Calculated properties

When Pt4Ni3 [I4/mmm, #139] (double counting: fixed, bands: r2scan, kelvin: 600) is calculated with r2SCAN+DMFT at 600 K with a fixed double counting, the magnetic-ion contribution to the states at the poorer edge of the DMFT gap (0 if there is no gap or a wide band sets it) is 0.00 % and the electronic heat capacity coefficient by DMFT is 43.4 mJ/(mol K²).

We ran PBEsol+DMFT at 600 K with a fixed double counting on Fe3Se8 [R-3, #148] and found that its magnetic-ion contribution to the states at the poorer edge of the DMFT gap (0 if there is no gap or a wide band sets it) is 0.00 % and its electronic heat capacity coefficient by DMFT is 49.2 mJ/(mol K²).

We ran PBEsol+DMFT at 600 K with a fixed double counting on LaCoAl4 [Cmcm] (double counting: fixed, bands: pbesol, kelvin: 600) and found that its magnetic-ion contribution to the states at the poorer edge of the DMFT gap (0 if there is no gap or a wide band sets it) is 0.00 % and its electronic heat capacity coefficient by DMFT is 6.36 mJ/(mol K²).

We ran r2SCAN+DMFT at 600 K with a fixed double counting on V6AlGe [Pm-3] and found that its magnetic-ion contribution to the states at the poorer edge of the DMFT gap (0 if there is no gap or a wide band sets it) is 0.00 % and its electronic heat capacity coefficient by DMFT is 53.44 mJ/(mol K²).